r²SCAN gives LiBaBr3 (Cmcm) a conventional cell volume of 585.0 Å³ and a number of formula units Z of 4.